1. cubic MgZrMn4 in F-43m: MACE-MPA-0 (machine-learned potential) unit cell volume (24 atoms) 339.7 Å³
2. rhombohedral SnSb2S2Te2 in R-3m: DFT (PBEsol) unit cell volume (hexagonal axes, Z = 3) 549.5 Å³
3. rhombohedral Li3Si2 in R-3m: r2SCAN+rVV10 cell volume V (hexagonal axes) 216.4 Å³, number of atoms in the cell 15
4. tetragonal Mg4MnO5 in I4/m: r2SCAN+U unit cell volume 193.6 Å³, number of atoms in the cell 20
5. body-centered cubic K: DFT (PBEsol) conventional cell volume 141.8 Å³, number of atoms in the cell 2, volume per atom 70.91 Å³
6. Pb2Se2VO8Cl in P21: DFT (r2SCAN) unit-cell volume 442.3 Å³, number of atoms in the cell 28, volume per atom 15.80 Å³
7. triclinic In3Ga3N3PAs2 in P1: DFT (PBEsol) cell volume (Z = 1) 220.4 Å³, volume per atom 18.37 Å³
8. Sr2TiSnO6 in Pmm2: hybrid DFT (HSE06) cell volume V 126.6 Å³, number of atoms in the cell 10, volume per atom 12.66 Å³